Computed values

r2SCAN+rVV10 predicts that Mg$_{5}$CrAs$_{4}$ [P$\bar{3}$m1] has a density of 3.90 g/cm³, an energy above the lowest-energy combination of other phases of 63 meV atom⁻¹ and a N(E$_{F}$) of 0.08 per eV per atom.
r2SCAN+rVV10 gives CrGeOS [R3m] a density of 4.76 g/cm³.
DFT-r2SCAN gives RuCu [P4mm] a density of 10.77 g/cm³, an average distance from each atom to its closest neighbor of 2.552 Å, a length of lattice vector a of 2.664 Å, a unit cell dimension c of 10.73 Å and a Ru-site bond length averaged over the 12 nearest neighbours of 2.627 Å.
r2SCAN+rVV10 gives AgGaSn$_{2}$Bi$_{4}$ [Cm] a density of 8.40 g/cm³, an energy above the lowest-energy combination of other phases of 28 meV atom⁻¹, an E$_{coh}$ of 2.89 eV per atom and a N(E$_{F}$) of 0.14 per eV per atom.